{"compound": "Hf₂Mn₃Fe", "space_group": "R3̄m", "system": "uniaxially strained by +2% along [0001]", "method": "r2SCAN", "remark": "doubtful; without LO-TO splitting", "highest zone-center phonon [cm⁻¹]": 325}
{"compound": "PdAu₆Al", "space_group": "I4/mmm", "method": "PET-OMat-S (machine-learned potential)", "remark": "without LO-TO splitting", "highest zone-center phonon [cm⁻¹]": 194}
{"compound": "Pb₃Cd₂SeTe₄", "space_group": "R3̄m", "method": "LDA", "remark": "without LO-TO splitting", "highest zone-center phonon [cm⁻¹]": 137}
{"compound": "Heusler TiCo₂Ge", "method": "r2SCAN", "remark": "without LO-TO splitting", "highest zone-center phonon [cm⁻¹]": 267}